Computed values

HSE06 hybrid DFT run on C14H12F2N4S2 [P-1] finished: theoretical E_g (direct) = 3.83 eV, theoretical E_g (with SOC) = 3.81 eV
r2SCAN+U run on AgCl6CrNa [C2] finished: Cr–Cl nearest-neighbor distance = 2.31 Å, Ag–Cl nearest-neighbor distance = 2.50 Å, Na–Cl nearest-neighbor distance = 2.77 Å
r2SCAN meta-GGA run on MnCoGe [P3m1] finished: resistivity–mean free path product along the worst axis = 121 ×10⁻¹⁶ Ω m²
r2SCAN+U+rVV10 run on Cl6KVZn [C2/c] finished: avg. Bader vol. (K) = 21.6 Å^3, avg. Bader vol. (Zn) = 10.2 Å^3, avg. Bader vol. (V) = 9.3 Å^3, avg. Bader vol. (Cl) = 30.8 Å^3
r2SCAN meta-GGA run on Al3RuSc4 [P4/mmm] finished: reflectance at 450 nm = 51 %, reflectance at 550 nm = 56 %, reflectance at 633 nm = 58 %, reflectance at 650 nm = 58 %
r2SCAN meta-GGA run on BPd6 [C2/c] finished: crystallographic density D_x = 10.99 g/cm^3, ΔE vs. competing phases = -5 meV/atom, E_coh = 4.60 eV per atom, density of states at the Fermi level = 0.55 per eV per atom
r2SCAN meta-GGA run on BeS9Si4 [P42/mnm] finished: bulk modulus B_0 = 23 GPa
r2SCAN with HSE06 band edges run on chalcopyrite magnesium germanium arsenide, C incorporated on the As sublattice, growth conditions most conducive to defect formation finished: defect formation enthalpy with the Fermi energy at midgap = 2.40 eV
r2SCAN meta-GGA run on Fe2Ge2Yb [I4/mmm] finished: J_s = 0.72 T, Fermi-level spin polarization = -8 %
r2SCAN meta-GGA run on Se2SnV [P-6m2] finished: normalized volume derivative of the magnetic moment, (V/M)(dM/dV) = 2.28, inverse volume compressibility = 52.4 GPa
r2SCAN meta-GGA run on AuMg8Zn2 [C2/m] finished: resistivity–mean free path product along the worst axis = 14.3 ×10⁻¹⁶ Ω m²
r2SCAN+U run on (010)-oriented GeMnNa2O4 surface [Pc], NaMnO-terminated, with O, O and Ge beneath finished: azimuthally averaged tensile surface stress = -0.2 N/m